First-principles data

1. LaPo (space group Fm-3m): PET-MAD-S 1.6 (machine-learned potential) unit cell volume 286.1 Å³, number of formula units Z 4, volume per atom 35.77 Å³